First-principles data

We ran mBEEF on Mn2Co2Al7 (C2/m) and found that its total magnetic moment per atom is 0.6 Bohr magnetons per atom.

We ran DFT-r2SCAN on ordered Sr2Ga0.5Al0.5 (P4/mmm) and found that its d ln μ/d ln V of the magnetic moment μ is 0.18.

We ran r2SCAN+rVV10 on Y4As2Se3 (C2/m) and found that its crystal density is 5.10 g/cc, its decomposition energy ΔEd (compound minus competing phases) is 15 meV/atom and its cohesive energy is 5.53 eV per atom.

When CoPd2Ni2 (I4mm) is calculated with EAM (force field) (remark: without LO-TO splitting), the highest-frequency Γ mode without LO–TO splitting is 266 1/cm.